{"formula": "Cs3AgO2", "sg": "Ibam", "xc": "MS0", "E_f [eV atom⁻¹]": -0.9}